Within r²SCAN+rVV10, Cs2CuTaSe4 (space group C2, no. 5) is found to have a magnetic moment per formula unit of 0.00 μB.
Within r²SCAN+rVV10, VSnS2Se2 (space group P-3m1, no. 164) (remark: another spin order may be lower) is found to have a magnetic moment of 1.04 μB/formula unit.
Within DFT (PBEsol), Hf3NiPt2InSnSb (space group Imm2, no. 44) is found to have a total magnetic moment of 0.00 μB/formula unit.
Within DFT (r2SCAN), PaNi2Si2 (space group I4/mmm) is found to have a net magnetic moment of 0.00 μB/formula unit.